When RbLiBeH4 (P21/m) is calculated with r2SCAN, the volume of the unit cell (14 atoms) is 173.3 Å³ and the volume per atom is 12.38 Å³.
We ran PET-OMAD-S (machine-learned potential) on Al3N2P (Cmc21) and found that its unit-cell volume is 312.1 Å³ and its number of formula units Z is 4.
We ran MACE-MPA-0 (machine-learned potential) on CoNb2O6 (P42/mnm) and found that its volume of the conventional unit cell (18 atoms) is 214.6 Å³ and its volume per atom is 11.92 Å³.
When Sn3S2Se4 (Cm) is calculated with PET-OMat-S+D3(BJ) (machine-learned potential), the conventional cell volume (Z = 2) is 446.4 Å³ and the volume per atom is 24.80 Å³.
We ran r²SCAN+rVV10 on Y3CdC (Pm-3m) and found that its cell volume (5 atoms) is 118.9 Å³.
We ran r2SCAN on Ta2ReTc (Fm-3m) and found that its unit cell volume is 257.1 Å³ and its number of formula units Z is 4.
We ran r²SCAN+rVV10 on La2Al2Si2As (R-3m) and found that its unit cell volume (hexagonal axes) is 500.2 Å³ and its number of atoms in the cell is 21.
We ran LDA on HgPbSe2 (P-4m2) and found that its volume of the unit cell (Z = 1) is 129.7 Å³.